1. ScFeCo2Sb2 (Pmn21): r2SCAN energy above hull 165 meV/atom, cohesive energy 4.19 eV/atom, states at Fermi level 0.27 per eV per atom, unenhanced Sommerfeld coefficient 3.90 mJ/(mol K²), density 7.41 g/cm³, formation energy with spin-orbit coupling -0.311 eV/atom
2. Zr2AsSe2 (R-3m): r2SCAN+rVV10 energy above hull 19 meV/atom, cohesive energy 5.55 eV/atom, states at Fermi level 0.35 per eV per atom, unenhanced Sommerfeld coefficient 4.05 mJ/(mol K²), density 5.92 g/cm³
3. Mn3ScB2 (P6/mmm, #191): r2SCAN energy above hull 92 meV/atom, cohesive energy 4.71 eV/atom, states at Fermi level 0.47 per eV per atom, unenhanced Sommerfeld coefficient 6.66 mJ/(mol K²), density 5.61 g/cm³
4. NbTa2Si6 (C222, #21): r2SCAN energy above hull 0.0 meV/atom, cohesive energy 6.08 eV/atom, states at Fermi level 0.32 per eV per atom, unenhanced Sommerfeld coefficient 6.84 mJ/(mol K²), density 7.96 g/cm³, formation energy with spin-orbit coupling -0.484 eV/atom
5. Rh2BiCaO6 (R3, #146): r2SCAN energy above hull 57 meV/atom, cohesive energy 4.71 eV/atom, states at Fermi level 0.42 per eV per atom, unenhanced Sommerfeld coefficient 10.0 mJ/(mol K²), density 7.69 g/cm³, formation energy with spin-orbit coupling -1.434 eV/atom
6. Sn4AuCo2 (R-3m, #166): r2SCAN energy above hull 48 meV/atom, cohesive energy 3.70 eV/atom, states at Fermi level 0.47 per eV per atom, unenhanced Sommerfeld coefficient 7.77 mJ/(mol K²), density 9.70 g/cm³, formation energy with spin-orbit coupling 0.004 eV/atom
7. Bi4EuSr (Amm2, #38): r2SCAN+rVV10 energy above hull 1 meV/atom, cohesive energy 3.16 eV/atom, states at Fermi level 0.38 per eV per atom, unenhanced Sommerfeld coefficient 5.34 mJ/(mol K²), density 9.21 g/cm³, formation energy with spin-orbit coupling -0.747 eV/atom
8. NbNi4P2 (P42/mnm): r2SCAN energy above hull 0.0 meV/atom, cohesive energy 5.21 eV/atom, states at Fermi level 0.64 per eV per atom, unenhanced Sommerfeld coefficient 10.50 mJ/(mol K²), density 7.99 g/cm³
9. GaPd2SrGe (P4/nmm, #129): r2SCAN energy above hull 25 meV/atom, cohesive energy 4.09 eV/atom, states at Fermi level 0.54 per eV per atom, unenhanced Sommerfeld coefficient 6.35 mJ/(mol K²), density 7.43 g/cm³
10. Ni6ZrSc5 (Cmmm, #65): r2SCAN energy above hull 16 meV/atom, cohesive energy 4.93 eV/atom, states at Fermi level 0.68 per eV per atom, unenhanced Sommerfeld coefficient 19.3 mJ/(mol K²), density 5.87 g/cm³
11. TlIn2UBr8 (P2/m): r2SCAN+rVV10 energy above hull 139 meV/atom, cohesive energy 3.21 eV/atom, states at Fermi level 0.40 per eV per atom, unenhanced Sommerfeld coefficient 11.4 mJ/(mol K²), density 5.00 g/cm³, formation energy with spin-orbit coupling -1.065 eV/atom
12. NbVW4 (P4/mmm): r2SCAN energy above hull 14 meV/atom, cohesive energy 7.23 eV/atom, states at Fermi level 0.37 per eV per atom, unenhanced Sommerfeld coefficient 5.28 mJ/(mol K²), density 15.49 g/cm³, formation energy with spin-orbit coupling -0.052 eV/atom
13. Mg2Cu2Au3 (Cmmm): r2SCAN energy above hull 89 meV/atom, cohesive energy 3.36 eV/atom, states at Fermi level 0.29 per eV per atom, unenhanced Sommerfeld coefficient 4.76 mJ/(mol K²), density 11.41 g/cm³, formation energy with spin-orbit coupling -0.302 eV/atom
14. AlIrTa (P-62m, #189): r2SCAN energy above hull 53 meV/atom, cohesive energy 6.95 eV/atom, states at Fermi level 0.37 per eV per atom, unenhanced Sommerfeld coefficient 2.64 mJ/(mol K²), density 14.27 g/cm³, formation energy with spin-orbit coupling -0.725 eV/atom
15. GaNb8 (Fmmm, #69): r2SCAN energy above hull 67 meV/atom, cohesive energy 6.09 eV/atom, states at Fermi level 0.87 per eV per atom, unenhanced Sommerfeld coefficient 18.45 mJ/(mol K²), density 8.46 g/cm³
16. Fe5NbTi4 (P4/mmm, #123): r2SCAN energy above hull 50 meV/atom, cohesive energy 5.00 eV/atom, states at Fermi level 0.40 per eV per atom, unenhanced Sommerfeld coefficient 9.3 mJ/(mol K²), density 7.14 g/cm³
17. ZrTiCr4 (F-43m): r2SCAN energy above hull 142 meV/atom, cohesive energy 3.91 eV/atom, states at Fermi level 0.44 per eV per atom, unenhanced Sommerfeld coefficient 6.24 mJ/(mol K²), density 6.39 g/cm³
18. Zn2RhSr (Cmcm, #63): r2SCAN energy above hull 8 meV/atom, cohesive energy 2.95 eV/atom, states at Fermi level 0.47 per eV per atom, unenhanced Sommerfeld coefficient 4.44 mJ/(mol K²), density 6.30 g/cm³
19. Cu3Pt8B2 (C2/m, #12): r2SCAN energy above hull 85 meV/atom, cohesive energy 5.49 eV/atom, states at Fermi level 0.41 per eV per atom, unenhanced Sommerfeld coefficient 12.5 mJ/(mol K²), density 16.06 g/cm³, formation energy with spin-orbit coupling -0.114 eV/atom
20. iron monoaluminide (FeAl) (Imma, #74): r2SCAN energy above hull 4 meV/atom, cohesive energy 4.37 eV/atom, states at Fermi level 0.41 per eV per atom, unenhanced Sommerfeld coefficient 1.92 mJ/(mol K²), density 5.39 g/cm³ [measured: FeAl (Pm-3m): density = 5.56 g/cm³]
21. TiTaMnRh (P4mm): r2SCAN energy above hull 73 meV/atom, cohesive energy 5.74 eV/atom, states at Fermi level 0.77 per eV per atom, unenhanced Sommerfeld coefficient 7.20 mJ/(mol K²), density 11.16 g/cm³, formation energy with spin-orbit coupling -0.414 eV/atom
22. Ca3Zn3In (C2/m): r2SCAN energy above hull 57 meV/atom, cohesive energy 2.20 eV/atom, states at Fermi level 0.64 per eV per atom, unenhanced Sommerfeld coefficient 10.57 mJ/(mol K²), density 4.03 g/cm³
23. CuScB4 (Pbam, #55): r2SCAN energy above hull 50 meV/atom, cohesive energy 5.86 eV/atom, states at Fermi level 0.31 per eV per atom, unenhanced Sommerfeld coefficient 4.32 mJ/(mol K²), density 4.61 g/cm³
24. AlPd4Ac (Cmmm, #65): r2SCAN energy above hull 0.0 meV/atom, cohesive energy 4.80 eV/atom, states at Fermi level 0.25 per eV per atom, unenhanced Sommerfeld coefficient 3.48 mJ/(mol K²), density 10.01 g/cm³, formation energy with spin-orbit coupling -0.886 eV/atom
25. Sn2Pd2Mg2Ca (R-3m, #166): r2SCAN energy above hull 85 meV/atom, cohesive energy 3.47 eV/atom, states at Fermi level 0.45 per eV per atom, unenhanced Sommerfeld coefficient 7.49 mJ/(mol K²), density 5.90 g/cm³, formation energy with spin-orbit coupling -0.584 eV/atom
26. Ba2Pd5Zn12 (R-3m): r2SCAN energy above hull 87 meV/atom, cohesive energy 2.59 eV/atom, states at Fermi level 0.41 per eV per atom, unenhanced Sommerfeld coefficient 18.4 mJ/(mol K²), density 7.80 g/cm³
27. Co3Dy2Ge5 (C2/c, #15): r2SCAN energy above hull 0.0 meV/atom, states at Fermi level 0.44 per eV per atom, unenhanced Sommerfeld coefficient 10.5 mJ/(mol K²), density 8.98 g/cm³, net moment without 4f moments 1.01 μB per formula unit
28. AlInPt6Ba2 (R-3m, #166): r2SCAN energy above hull 80 meV/atom, cohesive energy 5.20 eV/atom, states at Fermi level 0.19 per eV per atom, unenhanced Sommerfeld coefficient 4.5 mJ/(mol K²), density 11.44 g/cm³, formation energy with spin-orbit coupling -0.748 eV/atom
29. Mg4Pt15Sb (P4/mmm): r2SCAN energy above hull 16 meV/atom, cohesive energy 5.28 eV/atom, states at Fermi level 0.76 per eV per atom, unenhanced Sommerfeld coefficient 36.0 mJ/(mol K²), density 16.93 g/cm³, formation energy with spin-orbit coupling -0.517 eV/atom
30. La3GeSi (Pmmn): r2SCAN energy above hull 89 meV/atom, cohesive energy 4.79 eV/atom, states at Fermi level 0.70 per eV per atom, unenhanced Sommerfeld coefficient 8.25 mJ/(mol K²), density 6.03 g/cm³
31. Pb2NaCs3F9 (P-3m1, #164): r2SCAN energy above hull 27 meV/atom, cohesive energy 3.82 eV/atom, states at Fermi level 0.23 per eV per atom, unenhanced Sommerfeld coefficient 8.2 mJ/(mol K²), density 5.57 g/cm³, formation energy with spin-orbit coupling -2.663 eV/atom
32. GaAg2SrGe (I4mm, #107): r2SCAN energy above hull 30 meV/atom, cohesive energy 3.21 eV/atom, states at Fermi level 0.37 per eV per atom, unenhanced Sommerfeld coefficient 4.30 mJ/(mol K²), density 6.86 g/cm³